At the DFT-HSE06 level, lead incorporated on the tin sublattice (site 2 of 2) in trigonal Sn₃Ge₂Se₁₀ in P3̄m1 (substitution level 1/9) (remark: doubtful: it includes the strain energy of another functional's geometry) shows a substitutional energy of 1.91 eV. According to DFT (LDA), barium incorporated on the lanthanum sublattice in cubic Rb₂LaOsO₆ in Fm3̄m (substitution level 1/4) (remark: doubtful: it includes the strain energy of another functional's geometry) has a substitutional energy of 3.12 eV. According to PET-OMAD-S (machine-learned potential), titanium incorporated on the hafnium sublattice (6-fold site) in cubic Hf₂Ir in Fd3̄m (substitution level 1/16) has a substitutional energy of -0.04 eV. At the PET-OMat-S (machine-learned potential) level, cobalt incorporated on the platinum sublattice in tetragonal Fe₃PtNi₄ in I4/mmm (substitution level 1/4) shows a substitutional energy of 0.37 eV. At the rSCAN level, bismuth incorporated on the palladium sublattice in L12 Pd₃Sn (substitution level 1/24) (remark: doubtful: it includes the strain energy of another functional's geometry) shows a substitutional energy of 2.11 eV. According to SevenNet-0 (machine-learned potential), selenium incorporated on the oxygen sublattice (4-fold site) in orthorhombic Mg₂BiPO₆ in Cmcm (substitution level 1/24) has a substitutional energy of 4.29 eV. According to DFT (LDA), bromine incorporated on the astatine sublattice (site 1 of 4) in monoclinic CdAt₃ in C2 (substitution level 1/24) (remark: doubtful: it includes the strain energy of another functional's geometry) has a substitutional energy of -0.74 eV. At the DFT-PBEsol level, ruthenium incorporated on the rhodium sublattice (11-fold site) in hexagonal ScRh₆P₄ in P6̄ (substitution level 1/18) shows a substitutional energy of 0.20 eV.